Task: estimate the AMSET without the carriers' screening of phonons (r²SCAN's bands fitted to HSE06's, with spin-orbit coupling) result for Ag3RbCs2P2 [R-3m, no. 166].
Answer: POP share of the total hole scattering rate at 600 K (pure crystal) 98 %, thermoelectric power factor (PF) anisotropy ratio, best/worst axis, with hole doping optimized for the best axis (AMSET, T = 600 K) 1.4, maximum p-type power factor along the best axis at 600 K from AMSET 3.8 μW/(cm K²), electrical conductivity σ computed with AMSET for 10¹⁹ cm⁻³ hole doping at 600 K 2 S/cm and μ_h (p = 10¹⁹ cm⁻³, 600 K, AMSET) 1 cm² V⁻¹ s⁻¹